Compound & Symmetry & Method & Result \\
\hline
C18H20N6O6 & P-1 & r2SCAN+rVV10 & average Bader volume of C 9.9 Å3; average Bader volume of H 5.2 Å3; average Bader volume of O 16.9 Å3; average Bader volume of N 10.8 Å3 \\
GdO₈P₂Rb₃ & P3̄m1, no. 164 & r2SCAN meta-GGA & average Bader volume of Rb 25.2 Å3; average Bader volume of Gd 14.6 Å3; average Bader volume of P 2.8 Å3; average Bader volume of O 17.0 Å3 \\
Cu₂Ge₄HfTa & P4mm, no. 99 & r2SCAN meta-GGA & average Bader volume of Hf 13.8 Å3; average Bader volume of Ta 15.0 Å3; average Bader volume of Cu 12.3 Å3; average Bader volume of Ge 17.8 Å3 \\
F₅PtZn & C2/c, no. 15 & r2SCAN meta-GGA & average Bader volume of Zn 9.9 Å3; average Bader volume of Pt 15.7 Å3; average Bader volume of F 14.5 Å3 \\
InIr₈Y₃ & R3m, no. 160 & r2SCAN meta-GGA & average Bader volume of Y 13.8 Å3; average Bader volume of Ir 19.2 Å3; average Bader volume of In 16.8 Å3 \\
Ge₂InPd₈ & Immm, no. 71 & r2SCAN meta-GGA & average Bader volume of Pd 16.3 Å3; average Bader volume of In 14.4 Å3; average Bader volume of Ge 13.1 Å3 \\
SrLaCoRuO6 & Pc & r2SCAN+U & average Bader volume of Sr 15.4 Å3; average Bader volume of La 17.6 Å3; average Bader volume of Co 8.6 Å3; average Bader volume of Ru 9.6 Å3; average Bader volume of O 12.0 Å3 \\
C₆H₃Ag₂ClO₄S & P2₁/c, no. 14 & r2SCAN+rVV10 & average Bader volume of Ag 18.8 Å3; average Bader volume of H 5.8 Å3; average Bader volume of C 9.7 Å3; average Bader volume of O 13.5 Å3; average Bader volume of S 5.1 Å3; average Bader volume of Cl 31.6 Å3 \\